Simulation summary

r²SCAN predicts that Ca<sub>5</sub>Al<sub>5</sub>Sn (No. 187) has a DOS at E<sub>F</sub> of 0.37 per eV per atom. r²SCAN gives Hf<sub>2</sub>CrCo<sub>3</sub> (No. 166) a DOS at E<sub>F</sub> of 0.84 per eV per atom. r²SCAN gives Ba3CaZn3 (Cmcm) a DOS at E<sub>F</sub> of 0.91 per eV per atom. r²SCAN gives Ba<sub>2</sub>Zn<sub>3</sub>Al (No. 8) a DOS at E<sub>F</sub> of 0.69 per eV per atom. r²SCAN predicts that RhPd<sub>2</sub>In<sub>4</sub> (No. 139) has a DOS at E<sub>F</sub> of 0.51 per eV per atom. r²SCAN predicts that NiInZrS<sub>3</sub> (No. 2) has a DOS at E<sub>F</sub> of 0.20 per eV per atom. r²SCAN predicts that FeCoPt<sub>2</sub> (No. 139) has a DOS at E<sub>F</sub> of 0.43 per eV per atom. r²SCAN predicts that Ba<sub>2</sub>PdZn<sub>4</sub>Si<sub>3</sub> (No. 115) has a DOS at E<sub>F</sub> of 0.24 per eV per atom. r²SCAN gives BaCaCu<sub>2</sub>Zn<sub>2</sub> (No. 164) a DOS at E<sub>F</sub> of 0.53 per eV per atom. r²SCAN predicts that ScMgZn<sub>2</sub> (No. 63) has a DOS at E<sub>F</sub> of 0.48 per eV per atom. r²SCAN predicts that Y<sub>20</sub>Ge<sub>12</sub>C (No. 10) has a DOS at E<sub>F</sub> of 0.49 per eV per atom. r2SCAN+rVV10 gives InHf4Te8 (R-3m) a DOS at E<sub>F</sub> of 0.34 per eV per atom.